Calculations on W2MoB [Cmcm] with r²SCAN yield a calculated band gap of 0.0 eV.

With r²SCAN, we obtain for FeNiPt2 [P4/mmm] a calculated band gap of 0.0 eV.

With HSE06, we obtain for CsBaP [Pbcn] a calculated band gap of 1.9 eV.

With r²SCAN+rVV10, we obtain for Li2PbHgBr6 [R3] a calculated band gap of 2.4 eV.